Calculated properties

murchisite (Cr5S6) in P-31c by GGA-PBEsol (remark: not the ground state) => unit cell volume 320.2 Å³, number of atoms in the cell 22, volume per atom 14.56 Å³
LiCu<sub>2</sub>Zn in P4/mmm, tetragonal by GGA-PBE => cell volume (Z = 1) 50.81 Å³